{"compound": "triclinic K2NF7", "space_group": "P-1", "method": "DFT (r2SCAN)", "electrons per atom (filled shells, K 3p)": 6.0, "band centre from the valence band top (filled shells, K 3p) [eV]": -9.28, "electrons per atom (filled shells, N 2p)": 2.2, "band centre from the valence band top (filled shells, N 2p) [eV]": -5.81, "electrons per atom (filled shells, F 2p)": 5.2, "band centre from the valence band top (filled shells, F 2p) [eV]": -1.87}
{"compound": "zinc-blende GeSi", "space_group": "F-43m", "system": "(100) surface, Ge-terminated, with Si beneath, from the bulk band edges", "method": "hybrid DFT (HSE06)", "surface ionization energy [eV]": 5.0}
{"compound": "monoclinic Na2AgUSe4", "space_group": "P2/m", "method": "r²SCAN+rVV10", "mean Bader charge (Na) [e]": 0.85, "mean Bader charge (Ag) [e]": 0.43, "mean Bader charge (U) [e]": 2.00, "mean Bader charge (Se) [e]": -1.03}
{"compound": "orthorhombic Sc2MgIn", "space_group": "Cmcm", "method": "DFT (r2SCAN)", "volume [Å³/atom]": 22}
{"compound": "cubic Cs2LiYF6", "space_group": "Fm-3m", "method": "DFT (r2SCAN)", "field gradient Vzz (Cs) [×10²¹ V/m²]": 0.00, "field gradient Vzz (Li) [×10²¹ V/m²]": 0.00, "field gradient Vzz (Y) [×10²¹ V/m²]": 0.00, "field gradient Vzz (F) [×10²¹ V/m²]": 2.16, "field gradient's asymmetry (F)": 0.00}
{"compound": "monoclinic RbUCl4", "space_group": "C2/c", "method": "r²SCAN+U shifted to the HSE06 gap", "onset of direct absorption at 10 per μm [eV]": 0.89, "efficiency of an ideal solar cell 0.5 μm thick by direct absorption [%]": 27.2}
{"compound": "orthorhombic Li5AlS4", "space_group": "Pnma", "method": "DFT (r2SCAN)", "bulk modulus [GPa]": 36}
{"compound": "orthorhombic Ag6Zn5In", "space_group": "Cmmm", "method": "DFT (r2SCAN)", "interband ε2 (0.5 eV)": 55, "interband ε2 (0.75 eV)": 20, "interband ε2 (1 eV)": 8.2, "interband ε2 (1.25 eV)": 6.0, "interband ε2 (1.5 eV)": 13, "interband ε2 (2 eV)": 14}